GGA-PBEsol gives zirconium disulfide (ZrS2) [C2/m, monoclinic] a lowest optical phonon frequency at Γ (imaginary shown as negative) of 67.77 cm⁻¹, an average linear CTE at room temperature of 10.76 10⁻⁶/K, an average Grüneisen parameter at room temperature of 0.786, a C_p at room temperature of 68.70 J/(mol K) and an entropy S at T = 298.15 K of 91.14 J/(mol K). In experiments on ZrS2 (P-3m1), the linear thermal expansion coefficient is 11.7 10⁻⁶/K (300 to 1273 K), the heat capacity is 68.8 J/(mol K) (298 K) and the standard entropy is 18.7 cal/(mol K) (298 K).
r²SCAN gives Ti5Sn3 [P63/mcm] a C_v(50 K) of 48.0 J/(mol K), a C_v(100 K) of 116.8 J/(mol K), a C_v(200 K) of 170.4 J/(mol K), a C_v(298 K) of 185.6 J/(mol K), a C_v(600 K) of 196.0 J/(mol K) and a C_v(1000 K) of 198.4 J/(mol K).
PBEsol+DMFT gives Nb2PtNi [Cmmm] an electronic specific-heat coefficient γ of 7.456 mJ/(mol K²).
a learned potential, harmonic, on a structure that the potential relaxed and DFT didn't predicts that BaZr₄Te₈ [R-3m, rhombohedral] has a MLIP ratio of the top to the bottom of the first phonon gap (1 if gapless) of 1.03, a vibrational zero-point energy calculated with a machine learning force field of 21.4 meV/atom and a vibrational entropy at 298 K by a learned potential of 562 J/(mol K).